Ca5Bi2I4 (space group P2/m, No. 10); r²SCAN+rVV10; unit cell volume: 409.0 Å³; number of atoms in the cell: 11; volume per atom: 37.18 Å³
HfZr2As4 (space group I-42d, No. 122); mBEEF; unit cell volume (Z = 4): 525.9 Å³
ZnCd2Se2Te (space group P3m1, No. 156); r2SCAN; unit cell volume: 172.6 Å³; number of formula units Z: 1
Rb2MnHgCl6 (space group R-3, No. 148); r2SCAN (remark: not the ground state); unit cell volume (hexagonal axes, 30 atoms): 819.5 Å³; volume per atom: 27.32 Å³
Ni6GaAs (space group Fm-3m, No. 225); r2SCAN; unit cell volume: 354.2 Å³; number of atoms in the cell: 32; volume per atom: 11.07 Å³
La2AgGa10 (space group I4/mmm, No. 139); r2SCAN; unit cell volume (26 atoms): 521.0 Å³; volume per atom: 20.04 Å³
La5Ag (space group P4/mmm, No. 123); PBEsol; unit cell volume (6 atoms): 186.0 Å³
NiAs-type molybdenum mononitride (space group P63/mmc, No. 194); PBEsol; unit cell volume: 39.04 Å³; number of atoms in the cell: 4; volume per atom: 9.760 Å³
SnP2S6 (space group R3); vdW-DF2; unit cell volume (hexagonal axes): 685.0 Å³; number of formula units Z: 3
MoSi (space group Cmmm); r2SCAN; unit cell volume (Z = 2): 56.91 Å³
MgAgAs-type LuAuSn; PBEsol; unit cell volume: 283.5 Å³; number of formula units Z: 4; volume per atom: 23.63 Å³
InGa2AlS4 (space group P3m1); PBE+D3(BJ); unit cell volume: 362.6 Å³; number of atoms in the cell: 16
MgGe6 (space group Cmcm, No. 63); GFN1-xTB (tight binding) (remark: doubtful: it relaxed to a cell whose proportions differ from the given one's by over 8%); unit cell volume (Z = 4): 636.7 Å³; volume per atom: 22.74 Å³
SiGe (space group P3m1, No. 156); PBEsol; unit cell volume (16 atoms): 342.8 Å³; volume per atom: 21.42 Å³
Pd6AuHg9Te2 (space group P-4m2, No. 115); r²SCAN+rVV10; unit cell volume: 392.4 Å³; number of formula units Z: 1; volume per atom: 21.80 Å³
TaPdSi (space group Pnma, No. 62); PET-OMAD-S (machine-learned potential); unit cell volume (Z = 4): 176.4 Å³
ZrZn2Sb (space group I-4m2, No. 119); OFR2; unit cell volume (8 atoms): 145.7 Å³; volume per atom: 18.21 Å³
scandium monoarsenide (space group F-43m, No. 216); HSE06; unit cell volume (8 atoms): 226.8 Å³; volume per atom: 28.35 Å³
La3Ni4Ga2 (space group C2/m, No. 12); r2SCAN; unit cell volume (18 atoms): 351.2 Å³; volume per atom: 19.51 Å³
rhombohedral aluminium carbide; MACE-MPA-0+D3(BJ) (machine-learned potential); unit cell volume (hexagonal axes): 239.2 Å³; number of formula units Z: 3; volume per atom: 11.39 Å³
Y4CoNi3Sn2 (space group Cm, No. 8); r2SCAN; unit cell volume (Z = 2): 402.9 Å³
manganese disulphide (space group Fd-3m, No. 227); PBEsol; unit cell volume (Z = 16): 823.6 Å³
MgZn4S5 (space group R3m); PET-OMAD-S (machine-learned potential); unit cell volume (hexagonal axes): 595.7 Å³; number of formula units Z: 3; volume per atom: 19.86 Å³
delta-ferrous selenide; PBE; unit cell volume (4 atoms): 63.67 Å³